Within r2SCAN+rVV10, against HSE06's band edges, a nitrogen atom occupying an oxygen lattice site (N_O) in ZnLi6O4 (#137) is found to have a defect's deepest level, from the nearer band edge of 2.69 eV, a defect's donor level, below the conduction-band bottom of 4.49 eV and a dopant acceptor level above the valence-band top of 2.69 eV.